Computed values

DFT-PBEsol predicts that ordered K2Se0.25S0.75 (#221) has a formation enthalpy of -1.08 eV per atom.
DFT-r2SCAN predicts that Cu2Fe5S8 (#111) has a formation enthalpy of -0.53 eV per atom.
DFT-r2SCAN gives ScInF6 (#148) a formation enthalpy of -3.53 eV per atom.
DFT-r2SCAN predicts that Co2SiO4 (#122) has a formation enthalpy of -1.92 eV per atom. Experimentally, Co2SiO4 (Pnma) has a formation enthalpy of -353 kcal/mol, or -2.19 eV/atom (single crystal, 298 K).
DFT-r2SCAN predicts that YMgPdGe2 (I-4m2) has a formation enthalpy of -0.76 eV per atom.
PET-OMat-S (machine-learned potential) gives ordered Mg0.5Zn0.5Se (#186) a formation enthalpy of -0.97 eV per atom.
DFT-r2SCAN predicts that La9Mg5Al2 (P4/mmm) has a formation enthalpy of -0.15 eV per atom.
DFT-r2SCAN predicts that ScFeRhGe (#216) has a formation enthalpy of -0.50 eV per atom.
r2SCAN+U gives MnV2O7 (#2) a formation enthalpy of -2.12 eV per atom.
DFT-r2SCAN gives IrAl3 (#194) a formation enthalpy of -0.74 eV per atom.
DFT-r2SCAN predicts that W5IrC4 (#166) has a formation enthalpy of -0.13 eV per atom.
DFT-r2SCAN gives BiIrTe (#31) a formation enthalpy of -0.28 eV per atom.
DFT-r2SCAN predicts that ThBeB (#194) has a formation enthalpy of -0.21 eV per atom.
DFT-r2SCAN predicts that NaThMnH6 (#216) has a formation enthalpy of -0.45 eV per atom.
r2SCANh predicts that PdCuAl2 (#225) has a formation enthalpy of -0.62 eV per atom.
r2SCANh gives TlCu3Se2 (#164) a formation enthalpy of -0.26 eV per atom.
DFT-r2SCAN gives La2CuBr (#225) a formation enthalpy of -0.56 eV per atom.
DFT-PBE gives AgRuF7 (#74) a formation enthalpy of -1.56 eV per atom.
DFT-r2SCAN predicts that C14 ReBe2 has a formation enthalpy of -0.41 eV per atom.
DFT-r2SCAN gives Ti2Be2InC2 (#166) a formation enthalpy of -0.46 eV per atom.
DFT-r2SCAN predicts that stannite Cu2ZnGeS4 (#121) has a formation enthalpy of -0.56 eV per atom.
HSE06+D3 gives BeTe (#129) a formation enthalpy of -0.30 eV per atom.
DFT-PBEsol gives ZrGeSi4N8 (#1) (remark: doubtful: it includes the strain energy of another functional's geometry) a formation enthalpy of -0.89 eV per atom.
DFT-r2SCAN gives HfTaV3W (#186) a formation enthalpy of -0.11 eV per atom.
DFT-PBE predicts that rhombohedral GaF3 has a formation enthalpy of -2.58 eV per atom. In experiments on it, the formation enthalpy is -1163 kJ/mol (298 K).
DFT-HSE06 gives antifluorite Na2Se (Fm-3m) a formation enthalpy of -1.18 eV per atom. Experimentally, it has a formation enthalpy of -343 kJ/mol, or -1.18 eV/atom (cubic, 298 K).
DFT-r2SCAN gives ordered Ba0.5Ca0.5P3 (#1) a formation enthalpy of -0.74 eV per atom.
PBE0 predicts that LiLuO2 (#10) has a formation enthalpy of -2.96 eV per atom.
DFT-PBEsol predicts that L12 AuCu3 has a formation enthalpy of -0.05 eV per atom. When it is measured, the formation enthalpy is -26.8 kJ/mol, or -0.0694 eV/atom (L12).
r2SCAN+rVV10 gives NaAl(CO3)2 (R-3) a formation enthalpy of -2.13 eV per atom.
DFT-r2SCAN predicts that V5SnB2 (#140) has a formation enthalpy of -0.42 eV per atom.
DFT (LDA) gives ordered Ta0.5Nb0.5C (#129) (m/n superlattice, m = 2, n = 2) (remark: doubtful: it includes the strain energy of another functional's geometry) a formation enthalpy of -0.68 eV per atom.